Computed values

Formula; Symmetry; Functional; Result
CoAuTe4; P2/m; r2SCAN+rVV10; "intraband plasma frequency 2.26 eV; root mean square (RMS) electron velocity on the Fermi surface 4.48 ×10⁵ m/s; resistivity–mean free path product (ρλ) 46.8 ×10⁻¹⁶ Ω m²; lowest plasma frequency ωp 1.61 eV; maximum Drude plasma frequency 2.62 eV; ρ × λ (best axis) 36.7 ×10⁻¹⁶ Ω m²"
Sc4Rh12P; Im-3m; DFT-r2SCAN; "intraband plasma frequency 4.16 eV; root mean square (RMS) electron velocity on the Fermi surface 3.30 ×10⁵ m/s; resistivity–mean free path product (ρλ) 10.6 ×10⁻¹⁶ Ω m²"
ScSbSe; P4/nmm; DFT-r2SCAN; "intraband plasma frequency 5.07 eV; root mean square (RMS) electron velocity on the Fermi surface 7.58 ×10⁵ m/s; resistivity–mean free path product (ρλ) 15.4 ×10⁻¹⁶ Ω m²; lowest plasma frequency ωp 1.32 eV; maximum Drude plasma frequency 6.14 eV; ρ × λ (best axis) 10.6 ×10⁻¹⁶ Ω m²"
ScCoGe2; Pbam; DFT-r2SCAN; "intraband plasma frequency 1.39 eV; root mean square (RMS) electron velocity on the Fermi surface 1.78 ×10⁵ m/s; resistivity–mean free path product (ρλ) 49.0 ×10⁻¹⁶ Ω m²; lowest plasma frequency ωp 1.18 eV; maximum Drude plasma frequency 1.59 eV; ρ × λ (best axis) 38.6 ×10⁻¹⁶ Ω m²"
VCrAlC; R3m; DFT-r2SCAN; "intraband plasma frequency 2.19 eV; root mean square (RMS) electron velocity on the Fermi surface 1.94 ×10⁵ m/s; resistivity–mean free path product (ρλ) 22.1 ×10⁻¹⁶ Ω m²; lowest plasma frequency ωp 1.50 eV; maximum Drude plasma frequency 2.46 eV; ρ × λ (best axis) 18.6 ×10⁻¹⁶ Ω m²"
Sc2AgSi2; P4/mbm; DFT-r2SCAN; "intraband plasma frequency 3.67 eV; root mean square (RMS) electron velocity on the Fermi surface 4.17 ×10⁵ m/s; resistivity–mean free path product (ρλ) 16.6 ×10⁻¹⁶ Ω m²; lowest plasma frequency ωp 3.54 eV; maximum Drude plasma frequency 3.73 eV; ρ × λ (best axis) 15.3 ×10⁻¹⁶ Ω m²"
Ti2NbIn2; C2/m; DFT-r2SCAN; "intraband plasma frequency 2.66 eV; root mean square (RMS) electron velocity on the Fermi surface 2.74 ×10⁵ m/s; resistivity–mean free path product (ρλ) 21.7 ×10⁻¹⁶ Ω m²; lowest plasma frequency ωp 2.17 eV; maximum Drude plasma frequency 3.18 eV; ρ × λ (best axis) 15.4 ×10⁻¹⁶ Ω m²"
Ni14CuGe; Amm2; DFT-r2SCAN; "intraband plasma frequency 4.24 eV; root mean square (RMS) electron velocity on the Fermi surface 2.67 ×10⁵ m/s; resistivity–mean free path product (ρλ) 9.82 ×10⁻¹⁶ Ω m²; lowest plasma frequency ωp 4.10 eV; maximum Drude plasma frequency 4.43 eV; ρ × λ (best axis) 7.97 ×10⁻¹⁶ Ω m²"
TiSnS2; P3m1; r2SCAN+rVV10; "intraband plasma frequency 5.03 eV; root mean square (RMS) electron velocity on the Fermi surface 5.84 ×10⁵ m/s; resistivity–mean free path product (ρλ) 12.6 ×10⁻¹⁶ Ω m²; lowest plasma frequency ωp 3.14 eV; maximum Drude plasma frequency 5.74 eV; ρ × λ (best axis) 10.2 ×10⁻¹⁶ Ω m²"
HgSnPo; P4/nmm; r2SCAN+rVV10; "intraband plasma frequency 1.87 eV; root mean square (RMS) electron velocity on the Fermi surface 6.50 ×10⁵ m/s; resistivity–mean free path product (ρλ) 97.2 ×10⁻¹⁶ Ω m²; lowest plasma frequency ωp 1.80 eV; maximum Drude plasma frequency 2.01 eV; ρ × λ (best axis) 89.9 ×10⁻¹⁶ Ω m²"
Ca2La2Co; P4/mmm; DFT-r2SCAN; "intraband plasma frequency 2.71 eV; root mean square (RMS) electron velocity on the Fermi surface 3.40 ×10⁵ m/s; resistivity–mean free path product (ρλ) 25.1 ×10⁻¹⁶ Ω m²"
U2N2S; P-3m1; DFT-r2SCAN; "intraband plasma frequency 1.04 eV; root mean square (RMS) electron velocity on the Fermi surface 0.92 ×10⁵ m/s; resistivity–mean free path product (ρλ) 46.1 ×10⁻¹⁶ Ω m²; lowest plasma frequency ωp 0.25 eV; maximum Drude plasma frequency 1.26 eV; ρ × λ (best axis) 31.5 ×10⁻¹⁶ Ω m²"